formula; space group; method; remark; enthalpy of formation [eV per atom]
CdMgSe2; P-4m2; HSE; doubtful: it includes the strain energy of another functional's geometry; -1.08
BeTe3Zn2; Imm2; HSE; -; -0.57
NiPdRh4Zr2; Cmmm; GGA-PBEsol; -; -0.67
CdLa2O6Pd; P21/c; r²SCAN; -; -2.33
PSb2Y5; Pnma; r²SCAN+rVV10; -; -1.23
IrSc4Zn; F-43m; r²SCAN; -; -0.55
S3SnTaTe; P3m1; HSE06+D3(BJ); -; -0.65
BiNa3S4; I-42m; mBEEF; doubtful: it includes the strain energy of another functional's geometry; -0.78
Ta2MoS2Se4; P3m1; PET-OMat-S (machine-learned potential); doubtful: it includes the strain energy of another functional's geometry; -0.79
As2Cs2KMn; Ibam; r²SCAN+rVV10; -; -0.56
F7Na2Tc; C2/c; r²SCAN; -; -2.63
rhodium vanadate (RhVO4); Cmmm; r²SCAN; -; -1.80
CuMgO7V2; Cc; r²SCAN+U; -; -2.24
NZP-type As3KO12Zr2; -; r²SCAN; -; -2.29
Br3Cd2ClF2K2; Pm; PBEsol+D3; doubtful: it includes the strain energy of another functional's geometry; -1.88
B6Ni12Y; Cmc21; r²SCAN; -; -0.40